DFT results

K$_{8}$Tl$_{3}$Ta$_{2}$O$_{6}$F$_{9}$ (I4/mmm, no. 139)
functional: DFT-r2SCAN
unit-cell volume: 1012 Å³
number of formula units Z: 2
volume per atom: 18.07 Å³

SnSbTe3 (R-3)
functional: rev-vdW-DF2
unit-cell volume (hexagonal axes, 30 atoms): 1031 Å³

Co$_{3}$Cu$_{5}$ (Fmmm, no. 69)
functional: PET-OMat-S (machine-learned potential)
unit-cell volume (Z = 4): 367.7 Å³

LiYbCu2P2 (P-3m1)
functional: PET-OMat-S (machine-learned potential)
unit-cell volume (6 atoms): 88.49 Å³

Zn$_{3}$STe$_{2}$ (P6$_{3}$mc, no. 186)
functional: PET-OMAD-S (machine-learned potential)
unit-cell volume (12 atoms): 300.2 Å³
volume per atom: 25.01 Å³

LiYF$_{4}$ (I4$_{1}$/a, no. 88)
functional: PET-MAD-S 1.6+D3(BJ) (machine-learned potential)
unit-cell volume (Z = 4): 282.8 Å³

SrZn5 (P6/mmm)
functional: PET-OMAD-S (machine-learned potential)
unit-cell volume: 112.9 Å³
number of atoms in the cell: 6

L10 TiGa
functional: SCAN
unit-cell volume (Z = 1): 30.74 Å³